First-principles data

Task: estimate the r2SCAN result for tetragonal Mn-Zn-Ga compound Mn$_2$ZnGa (I4/mmm, No. 139).
Answer: size of the spin polarisation at Fermi level 20 % and lead of parallel spins over the best other order 12 meV per magnetic atom